Simulation summary

According to PET-OMat-S (machine-learned potential), Sn$_2$GeSi$_5$ (space group R3m, no. 160) has a unit cell volume (hexagonal axes) of 1171 Å³, a number of formula units Z of 6 and a volume per atom of 24.40 Å³.
At the HSE06+D3 level, HgTeCl (space group P-1, no. 2) shows a cell volume of 192.8 Å³ and a number of formula units Z of 2.
According to r2SCAN+SOC, Ti$_5$WZn$_2$ (space group I4/mmm, no. 139) has a volume of the conventional unit cell (16 atoms) of 255.4 Å³ and a volume per atom of 15.96 Å³.
At the r2SCAN level, Co$_2$Cu$_2$In$_2$BiSb (space group Pm, no. 6) shows a volume of the conventional unit cell of 137.4 Å³ and a number of formula units Z of 1.
At the r2SCAN level, MgAg$_7$ (space group P-6m2, no. 187) shows a unit-cell volume of 139.0 Å³, a number of formula units Z of 1 and a volume per atom of 17.38 Å³.
According to AM05, RuSi$_2$ (space group Fm-3m, no. 225) has a cell volume V (Z = 4) of 178.6 Å³ and a volume per atom of 14.88 Å³.
At the PBE level, B2 CsI shows a cell volume of 95.29 Å³ and a number of formula units Z of 1.
According to GFN1-xTB (tight binding), Nb$_2$PtS$_4$Se$_2$ (space group P3m1, no. 156) has a unit cell volume of 147.2 Å³ and a number of atoms in the cell of 9.
According to r2SCAN+rVV10, MgBr$_2$ (space group P-3m1, no. 164) has a unit cell volume (3 atoms) of 79.47 Å³.
According to PBEsol, Al3PAs2 (space group P3m1) has a cell volume of 132.7 Å³ and a number of formula units Z of 1.
According to PBEsol, Ag$_2$ZrF$_6$ (space group P-31m, no. 162) has a unit cell volume (Z = 1) of 140.0 Å³.
At the PBEsol level, Lu$_3$InO$_4$F$_4$ (space group P1, no. 1) shows a volume of the conventional unit cell of 157.0 Å³, a number of atoms in the cell of 12 and a volume per atom of 13.09 Å³.